Calculated properties

PBEsol run on hexagonal BeFe3TiW (P63mc, No. 186) (remark: the magnetic order is undecided) finished: total magnetic moment per formula unit = 0.00 μB
r2SCAN+U run on hexagonal O12Pu3Rb5 (P-62m, No. 189) finished: total magnetic moment per formula unit = 5.0 μB
LAK run on Ni2ZrAl (Fm-3m) (remark: in its own antiferromagnetic order) finished: total magnetic moment per formula unit = 0.00 μB
r2SCAN+rVV10 run on monoclinic Br3GdY (C2/m, No. 12) finished: total magnetic moment per formula unit = 0.00 μB
r2SCAN+rVV10 run on triclinic Br3ClLi2O4 (P1, No. 1) finished: total magnetic moment per formula unit = 0.00 μB
PBE+U run on SbCoNi2O6 (R3) finished: total magnetic moment per formula unit = 0.00 μB
r2SCAN run on monoclinic Fe3Ga5O12 (Pm, No. 6) finished: total magnetic moment per formula unit = 0.00 μB
r2SCAN run on Zn2Te3O8 (C2/c) finished: total magnetic moment per formula unit = 0.00 μB
r2SCAN run on rhombohedral CrKO4Sb (R-3, No. 148) (remark: another spin order may be lower) finished: total magnetic moment per formula unit = 3.00 μB
r2SCAN run on monoclinic Ba3O6Ta (C2/m, No. 12) finished: total magnetic moment per formula unit = 1.0 μB
r2SCAN+U run on MoO3 (Cc) finished: total magnetic moment per formula unit = 0.00 μB
PBE run on orthorhombic Al5Ta2W8 (Cmmm, No. 65) finished: total magnetic moment per formula unit = 0.00 μB
r2SCAN run on tetragonal BaIr2Sn2 (I4/mmm, No. 139) finished: total magnetic moment per formula unit = 0.00 μB
MS0 run on ZrTi2N3 (P-62c) (remark: another spin order may be lower) finished: total magnetic moment per formula unit = 1.86 μB
r2SCAN+rVV10 run on Li5CuAs2 (P-6m2) finished: total magnetic moment per formula unit = 0.00 μB
PBE run on monoclinic MoNbO8TiV (Cm, No. 8) (remark: doubtful; another spin order may be lower) finished: total magnetic moment per formula unit = 0.72 μB